DFT results

Formula, Symmetry, System, Functional, Result
Co₉Ge, R32, "double counting: fixed, bands: r2scan, kelvin: 600", r²SCAN+DMFT at 600 K with a fixed double counting, "DMFT magnetic-ion character of the band-edge states (lesser of the two edge values, 0 if there is no gap or a broad band defines it) 0.00 %"
Fe5Ir, Cmmm, -, PBEsol+DMFT at 600 K with a fixed double counting, "DMFT magnetic-ion character of the band-edge states (lesser of the two edge values, 0 if there is no gap or a broad band defines it) 0.00 %; site-averaged persistent magnetic moment μ_Fe in DMFT 2.14 μ_B"
FeCo₄Al, C2/m, -, PBEsol+DMFT at 600 K with a fixed double counting, "DMFT magnetic-ion character of the band-edge states (lesser of the two edge values, 0 if there is no gap or a broad band defines it) 0.00 %; site-averaged persistent magnetic moment μ_Fe in DMFT 2.37 μ_B"
Mn₂TaSi, Fm3̄m, "double counting: fixed, bands: r2scan, kelvin: 600", r²SCAN+DMFT at 600 K with a fixed double counting, "DMFT magnetic-ion character of the band-edge states (lesser of the two edge values, 0 if there is no gap or a broad band defines it) 0.00 %"
Ni₂CrS₄, Imma, -, PBEsol+DMFT at 600 K with a fixed double counting, "DMFT magnetic-ion character of the band-edge states (lesser of the two edge values, 0 if there is no gap or a broad band defines it) 0.00 %"
TaFe₂B₄, Immm, "double counting: fixed, kelvin: 600", r²SCAN+DMFT at 600 K with a fixed double counting, "DMFT magnetic-ion character of the band-edge states (lesser of the two edge values, 0 if there is no gap or a broad band defines it) 0.00 %"
NaMg5Ni2O8, Immm, "double counting: following, bands: r2scan, kelvin: 600", r²SCAN+DMFT at 600 K, "DMFT magnetic-ion character of the band-edge states (lesser of the two edge values, 0 if there is no gap or a broad band defines it) 49 %"
beta-V₂N, P3̄1m, "double counting: fixed, bands: pbesol, kelvin: 600", PBEsol+DMFT at 600 K with a fixed double counting, "DMFT magnetic-ion character of the band-edge states (lesser of the two edge values, 0 if there is no gap or a broad band defines it) 0.00 %"
Cr₆PdGa₄, I4/mmm, "double counting: fixed, bands: pbesol, kelvin: 600", PBEsol+DMFT at 600 K with a fixed double counting, "DMFT magnetic-ion character of the band-edge states (lesser of the two edge values, 0 if there is no gap or a broad band defines it) 0.00 %"
FeGe, C2/m, -, r²SCAN+DMFT at 600 K with a fixed double counting, "DMFT magnetic-ion character of the band-edge states (lesser of the two edge values, 0 if there is no gap or a broad band defines it) 0.00 %; site-averaged persistent magnetic moment μ_Fe in DMFT 1.09 μ_B"
Cu8GeSi3O16, C222, "u: 10.3, double counting: following, bands: r2scan, kelvin: 600", r²SCAN+DMFT at 600 K with U = 10.3 eV, "DMFT magnetic-ion character of the band-edge states (lesser of the two edge values, 0 if there is no gap or a broad band defines it) 42 %"
Rh₂FeGa, I4/mmm, -, PBEsol+DMFT at 600 K with a fixed double counting, "DMFT magnetic-ion character of the band-edge states (lesser of the two edge values, 0 if there is no gap or a broad band defines it) 0.00 %; site-averaged persistent magnetic moment μ_Fe in DMFT 2.98 μ_B"
V₁₂FeGa₃, Pmmm, "u: 7.6, double counting: fixed, bands: r2scan, kelvin: 600", r²SCAN+DMFT at 600 K with U = 7.6 eV and a fixed double counting, "DMFT magnetic-ion character of the band-edge states (lesser of the two edge values, 0 if there is no gap or a broad band defines it) 0.00 %"